Calculated properties

Formula & Space group & Method & Result \\
\hline
C10H12IN3O6S & P2_1/m, no. 11 & r2SCAN+rVV10 & Bader partial charge averaged over C sites 0.34 e; Bader partial charge averaged over H sites 0.42 e; Bader partial charge averaged over O sites -1.34 e; Bader partial charge averaged over N sites -1.35 e; Bader partial charge averaged over S sites 3.44 e; Bader partial charge averaged over I sites 0.17 e \\
K2SbCl3F2 & P2_12_12_1, no. 19 & r2SCAN & Bader partial charge averaged over K sites 0.88 e; Bader partial charge averaged over Sb sites 1.97 e; Bader partial charge averaged over Cl sites -0.73 e; Bader partial charge averaged over F sites -0.78 e \\
Y3Au7Ge4 & C2/m, no. 12 & r2SCAN & Bader partial charge averaged over Y sites 1.81 e; Bader partial charge averaged over Au sites -0.72 e; Bader partial charge averaged over Ge sites -0.09 e \\
CaLaIr4 & F-43m, no. 216 & r2SCAN & Bader partial charge averaged over Ca sites 1.37 e; Bader partial charge averaged over La sites 1.52 e; Bader partial charge averaged over Ir sites -0.72 e \\
Na2MgScF7 & Imma, no. 74 & r2SCAN & Bader partial charge averaged over Na sites 0.92 e; Bader partial charge averaged over Mg sites 1.79 e; Bader partial charge averaged over Sc sites 2.25 e; Bader partial charge averaged over F sites -0.84 e \\
NdNi4B & P6/mmm & r2SCAN & Bader partial charge averaged over Nd sites 1.49 e; Bader partial charge averaged over Ni sites -0.29 e; Bader partial charge averaged over B sites -0.34 e \\
Rb2CuFeCl6 & Fm-3m, no. 225 & r2SCAN+U & Bader partial charge averaged over Rb sites 0.88 e; Bader partial charge averaged over Cu sites 0.83 e; Bader partial charge averaged over Fe sites 1.58 e; Bader partial charge averaged over Cl sites -0.70 e \\
CrNi3As4 & P2/m, no. 10 & r2SCAN & Bader partial charge averaged over Cr sites 0.95 e; Bader partial charge averaged over Ni sites 0.14 e; Bader partial charge averaged over As sites -0.34 e \\
Ag9In2Ga & P4/mmm, no. 123 & r2SCAN & Bader partial charge averaged over Ag sites -0.13 e; Bader partial charge averaged over In sites 0.44 e; Bader partial charge averaged over Ga sites 0.25 e \\
Pd2InBi & Pbcm, no. 57 & r2SCAN & Bader partial charge averaged over Pd sites -0.53 e; Bader partial charge averaged over In sites 0.65 e; Bader partial charge averaged over Bi sites 0.42 e \\
FeP3 & P-1, no. 2 & r2SCAN & Bader partial charge averaged over Fe sites 0.38 e; Bader partial charge averaged over P sites -0.13 e \\
β-potassium sulfate & - & r2SCAN & Bader partial charge averaged over K sites 0.89 e; Bader partial charge averaged over S sites 4.05 e; Bader partial charge averaged over O sites -1.45 e \\